Simulation summary

[TPSS] tetragonal RbZn₄As₃ (P4/mmm, No. 123): cell volume V (Z = 1) = 176.1 Å³, volume per atom = 22.02 Å³
[PET-OMat-S (machine-learned potential)] HfNbN2 (Pmmn): unit cell volume (Z = 2) = 91.43 Å³
[r2SCAN] trigonal Mg₂In₇ (P3̄1m, No. 162): cell volume V = 224.9 Å³, number of formula units Z = 1
[PET-OMAD-S (machine-learned potential)] cubic Li₃Tl (Fm3̄m, No. 225): unit cell volume = 285.9 Å³, number of atoms in the cell = 16